We ran B3LYP-D3(BJ) on SiMe2Cl2, 100 °C and found that its saddle energy on oxide is 0.57 eV and its reaction energy on oxide is -0.41 eV.
We ran r2SCAN+rVV10 on LiBrCl2 [C2/m] and found that its change of the mean refractive index with pressure is 42.88 10⁻³ per GPa, its largest acousto-optic figure of merit for longitudinal sound is 137.64 10⁻¹⁵ s³/kg and its largest Brillouin figure n⁷p²/ρv is 7237.6 10⁻⁹ m² s/kg.
We ran PBEsol+DMFT at 600 K, paramagnetic on Ni2La3O6 [I4/mmm] (double counting: following, kelvin: 600) and found that its paramagnet's gap by DMFT is 0.0 eV, its paramagnet's largest lasting local moment along one axis by DMFT is 1.4 μB and its largest instantaneous local moment along one axis by DMFT is 1.62 μB.
When NbTiGe [P4/nmm] is calculated with r²SCAN, the density is 7.21 g/cm³, the cohesive energy is 5.56 eV/atom and the states at Fermi level is 0.47 per eV per atom.